1. scheelite SrWO$_{4}$ (I4$_{1}$/a, No. 88), W on the Sr site (WSr): r2SCAN with HSE06 band edges unpaired electron count at charge +4 0.00, unpaired electron count at charge +3 1, unpaired electron count at charge +2 2, unpaired electron count at charge +1 3, unpaired electron count at charge 0 0.00, unpaired electron count at charge -1 1